Computed values

Compound, Space group, Theory, Result
Co₂FeGa, "Fm3̄m, cubic", DFT-PBEsol, elastic constant C12 181.8 GPa; elastic constant C44 145.8 GPa; maximum site-projected spin moment 2.722 μ_B; Poisson's ratio (Hill) 0.307; longitudinal sound velocity vl (polycrystalline) 6.163 km/s; transverse acoustic velocity vT in polycrystalline form 3.253 km/s
LuPt₂Ni, "P4/mmm, tetragonal", BEEF-vdW, elastic constant C12 111.7 GPa; elastic constant C13 122.0 GPa; elastic constant C33 227.7 GPa; elastic constant C44 87.42 GPa; maximum site-projected spin moment 0.390 μ_B; Poisson's ratio (Hill) 0.297